First-principles data

HfTaAg (P4/nmm)
functional: PBEsol
volume of the unit cell: 110.2 Å³
number of atoms in the cell: 6

YCuCoP2 (I-4m2)
functional: MACE-MPA-0 (machine-learned potential)
volume of the unit cell (Z = 2): 144.5 Å³

Eu2In (Pnma)
functional: PBE
volume of the unit cell (Z = 4): 404.5 Å³
volume per atom: 33.71 Å³

Ge2Sn2TeSSe2 (Cm)
functional: vdW-DF-cx
volume of the unit cell: 406.4 Å³
number of formula units Z: 2

InAl3N2Sb2 (Cmm2)
functional: PBEsol
volume of the unit cell: 310.0 Å³
number of atoms in the cell: 16
volume per atom: 19.38 Å³

Sr2MnWO6 (I4/m)
functional: r2SCAN+U
volume of the unit cell: 258.8 Å³
number of formula units Z: 2
volume per atom: 12.94 Å³

MgZnO2 (C2/m)
functional: PBE
volume of the unit cell (16 atoms): 158.3 Å³

Mg3Zn5O8 (Pm)
functional: PBEsol
volume of the unit cell (16 atoms): 189.7 Å³

Sr2OsRuFe2Si4 (C222)
functional: HSE06
remark: not the ground state
volume of the unit cell (20 atoms): 350.8 Å³

TmMg7B16 (P6/mmm)
functional: r2SCAN
volume of the unit cell: 235.9 Å³
number of atoms in the cell: 24

ZrTiZn (P4/nmm)
functional: r2SCAN-L
volume of the unit cell: 108.8 Å³
number of formula units Z: 2
volume per atom: 18.14 Å³

A15 Nb3Ge (Pm-3n)
functional: PET-OMat-S (machine-learned potential)
volume of the unit cell: 138.3 Å³
number of formula units Z: 2
volume per atom: 17.29 Å³